crystal; symmetry; theory; formation energy relative to the convex hull [meV/atom]; crystal binding energy relative to isolated atoms [eV/atom]; total DOS at the Fermi energy [per eV per atom]; unenhanced Sommerfeld coefficient γ [mJ/(mol K²)]; calculated density [g/cc]; formation enthalpy with spin-orbit coupling [eV/atom]
monoclinic IrRhCa4; C2/c; r2SCAN; 20; 3.83; 0.39; 5.46; 4.84; -0.322